At the r²SCAN+rVV10 level, CsCuIn2Br8 (R-3) shows a ΔE_hull of 55 meV per atom, an atomization energy per atom of 2.89 eV per atom and a density of 4.66 g/cm3.

At the HSE level, diffusion of interstitial iron in ordered In0.5Ga0.5As (ordered zinc-blende, q=+1, unpaired electrons: 3) (remark: The search reached its limit of time before it had tried every likely hop, so a lower path is likelier than usual) shows a migration barrier in the (0 0 1) plane of 0.34 eV.

According to r²SCAN+rVV10 shifted to the HSE06 gap, Rb2PdBr2Cl2 (Cmmm) has a calculated blueshift of the absorption onset from the bandgap of 1.03 eV, a direct absorption onset at α = 10 μm⁻¹ of 4.30 eV, a direct absorption coefficient at 589 nm of 0.00 per μm and a theoretical maximum power conversion efficiency of a 0.5 μm thick solar cell from direct absorption of 0.8 %.

At the r²SCAN level, the (1 0 1) BaLa2Ta2N6 surface (I4/mmm) (TaN termination above N) shows a Δz of surface Ta (positive away from the slab center) of -0.15 Å and a Δz of surface N (positive away from the slab center) of 0.16 Å.

At the r²SCAN level, TlBa2NbO6 (I4/m) shows a density-of-states mass of conduction electrons of 0.54 mₑ, a conduction band effective density of states Nc at room temperature of 9.9e+18 cm^-3, a ΔE to next CB of 1.45 eV, a hole effective mass of 0.92 mₑ, an effective hole mass for density of states calculations of 8.9 mₑ and a VB effective density of states at room temperature of 6.7e+20 cm^-3.

According to r²SCAN+U, a neutral Zn vacancy in ZnFeSn2O6 (P1) (Zn-rich) has a change in total magnetic moment of 2 μ_B.

According to r²SCAN+rVV10, C16H18CuN4O12 (P-1) has a spontaneous magnetization of 0.026 T.

At the r²SCAN level, the (1 0 1) tetragonal zinc diphosphide surface (Zn (out of ZnP) termination above P (out of ZnP) and P, from the bulk band edges) shows a surface ionization energy of 5.35 eV.

At the r²SCAN+rVV10 level, melt-quenched amorphous Ge11Se16Si5Te68 (remark: a learned potential made the glass; its conductivities tend to be high) shows a minimum thermal conductivity at room temperature (Cahill-Pohl model) of 0.23 W/m-K, a Cahill-Pohl minimum thermal conductivity at high temperature of 0.23 W/m-K, a longitudinal wave velocity of 2.14 km/s and a transverse sound velocity of 1.16 km/s.

At the r²SCAN+SOC level, spinel copper thiochromite shows a net spin magnetization of 0.50 T. As measured, CuCr2S4 (Fd-3m) has a saturation moment per atom of 0.654 μB (normal spinel).

According to DD-RSH-CAM with spin-orbit coupling, MgSiAsP (I212121) has a calculated VBM–CBM gap of 2.00 eV.

At the r²SCAN level, Sr2BiInO6 (P21/c) shows a principal EFG component Vzz at the Sr site of -5.16 ×10²¹ V/m², an EFG asymmetry parameter η at the Sr site of 0.30, a magnitude of e²qQ/h at the Sr site of 38.1 MHz, a highest pure quadrupole resonance frequency of strontium of 6.30 MHz, a principal EFG component Vzz at the Bi site of 3.09 ×10²¹ V/m² and an EFG asymmetry parameter η at the Bi site of 0.73.

According to r²SCAN+rVV10, monolayer GaS on ZrN(100) (remark: the sheet didn't stay whole) has a rigid work of separation of 1.75 J/m^2, a height of the monolayer above the substrate surface of 2.76 Å, a work function Φ of the contact of 2.15 eV and a sheet-induced vacuum level shift of 1.99 eV.

According to r²SCAN+rVV10, Sr2CaSb2 (P-3m1) has a V/N of 36.3 Å³ per atom.

According to r²SCAN, the (1 0 0) SrZnSbF surface (P4/nmm) (SrZnSbF termination above SrZnSbF) has a Δz of surface Sr (positive away from the slab center) of -0.27 Å, a Δz of surface Zn (positive away from the slab center) of -0.28 Å, a Δz of surface Sb (positive away from the slab center) of 0.22 Å and a Δz of surface F (positive away from the slab center) of -0.17 Å.

At the r²SCAN level, BaSrBiSbO6 (R3) shows an enthalpy of formation of -2.22 eV per atom.

At the r²SCAN level, Sr2ZrPd3Sb4 (P-4m2) shows an ωp of 3.01 eV, an RMS Fermi velocity of 4.04 ×10⁵ m/s, a ρ·λ of 30.2 ×10⁻¹⁶ Ω m², a minimum plasma frequency of 0.92 eV, a plasma frequency along the direction where it is highest of 3.63 eV and an electrical resistivity times electron mean free path (ρ·λ) for transport along the best axis of 21.8 ×10⁻¹⁶ Ω m².

At the G0W0 from r²SCAN, before the exciton level, low-barium disilicate shows a calculated G0W0 band gap without excitonic effects of 8.00 eV.

At the r²SCAN+rVV10 with HSE06 band edges level, antisite copper on the zinc sublattice in kesterite-type Cu2ZnGeTe4 (under the most favorable growth conditions for the defect) shows a formation energy with the Fermi level at midgap of 0.02 eV.

According to DD-r²SCANH with spin-orbit coupling, BaPbCl2F2 (P4/nmm) has a calculated VBM–CBM gap of 6.14 eV.

At the r²SCAN+U level, Ti2Sb2O7 (P21) shows an enthalpy of formation of -2.40 eV per atom.

According to r²SCAN+rVV10, orthorhombic TiSi(001) grown on Cu3Au-type VIr3(100) has a work per unit area to separate the interface into two free surfaces of 4.95 J/m^2, a shortest nearest-neighbour distance across the interface of 2.35 Å and a contact potential difference Φ(TiSi) − Φ(VIr3) of -1.28 eV.

According to r²SCAN+rVV10 with HSE06 band edges, a vacant selenium site in Cu2CdGeTeSe3 (Cm) (Wyckoff site 4b, x = 0.35, y = 0.27, z = 0.22, growth conditions minimizing the defect formation energy) (remark: further charges may be stable) has a defect formation energy at the valence band maximum (q = 0) of 1.71 eV.

According to r²SCAN+rVV10, melt-quenched amorphous Ta0.51Si0.19Al0.15Ti0.15O2.18 (remark: a learned potential made the glass) has a density of 5.594 g/cm3, a tensile modulus of 90.186 GPa, an average cation CN of 5.059, a mean bond distance of 1.876 Å and a ΔE_form of -3.059 eV per atom.